When AuAt (#12) is calculated with r²SCAN+rVV10, the closest Au–At contact distance is 2.72 Å.

We ran hybrid DFT (HSE06) on In₄NAs₃ (#38) (remark: without LO-TO splitting) and found that its highest optical phonon frequency at Γ is 447 cm^-1.

When CaFe2CmO6 (P-1) is calculated with hybrid DFT (HSE06), the computed lowest direct bandgap is 1.00 eV.

When a HoTl(211) slab (#221) is calculated with DFT (r2SCAN), the surface energy per unit area is 0.94 J m-2.

When Ca2CuNiN2 (Pmmm) is calculated with DFT (r2SCAN), the ε_1 at 633 nm is 5.4 and the imaginary permittivity ε″ at 633 nm is 4.6.

We ran r²SCAN+U on CrP₄O₁₂ (#15) and found that its band-gap shift per unit pressure is -47.0 meV/GPa, its computed volume deformation potential of the band gap a_V is 0.83 eV, its computed a_V (lowest direct gap) is 0.80 eV, its normalized volume derivative of the magnetic moment, (V/M)(dM/dV) is 0.75 and its K is 17.7 GPa.

We ran DFT (r2SCAN) on Cm(OH)₃ (#176) and found that its electron occupation of the 1s subshell per hydrogen atom is 0.3 and its occupied H 1s band center relative to the valence band maximum is -5.90 eV.

We ran r²SCAN+rVV10 on Rb₃ScSb₂ (#72) and found that its computed direct band gap with SOC is 1.11 eV.

When LiAgMgBr₄ (#74) is calculated with r²SCAN+rVV10, the m*_h,b is 0.90 m0, the m_h* (∥ c) is 1.9 m0 and the hole effective mass along a is 4.0 m0.

When La₃AgAl₃ (#12) is calculated with DFT (r2SCAN), the reflectance at 450 nm is 59 %, the reflectance at 550 nm is 59 %, the reflectance at 633 nm is 59 % and the reflectance at 650 nm is 59 %.

We ran DFT (r2SCAN) on WRu₂Pt (#123) and found that its ε_1 at 633 nm is -5.6 and its imaginary permittivity ε″ at 633 nm is 51.

We ran DFT (PBEsol) on CdSSe2 (C2/m) and found that its volume is 22.4 Å³/atom.